Calculated properties

| Crystal | Space group | System | Functional | Remark | Total energy with respect to the I4/mcm structure [meV per atom] |
|---|---|---|---|---|---|
| cubic barium zirconate | Pm-3m | P4/mbm starting geometry | rSCAN | doubtful: it includes the strain energy of another functional's geometry | -3.14 |